| Crystal | Functional | Remark | Result |
|---|---|---|---|
| −1%-strained AlN/GaN heterojunction with Hf on its 12 ML barrier and In incorporated in channel monolayer 4 | LDA | planes in order from the GaN | sheet concentration Ns 43.7 10¹²/cm²; smallest buckling of any nitride plane 0.55 Å; depth of the two-dimensional electron system (2DES) 7.35 Å; sub-band splitting 1.03 eV |
| NbC contact on −0.5%-strained GaN with a 10 ML AlN interlayer and In in channel plane 4 | LDA | planes in order from the GaN | sheet concentration Ns 16.6 10¹²/cm²; mean energy barrier height 2.20 eV; smallest buckling of any nitride plane 0.56 Å; depth of the two-dimensional electron system (2DES) 7.60 Å; sub-band splitting 1.05 eV |
| TiC/(AlN)_14/GaN stack (ε = −2.4%, In in channel plane 3) | PBE | planes in order from the GaN | sheet concentration Ns 18.9 10¹²/cm²; mean energy barrier height 2.41 eV; smallest buckling of any nitride plane 0.61 Å; depth of the two-dimensional electron system (2DES) 5.98 Å; sub-band splitting 1.16 eV |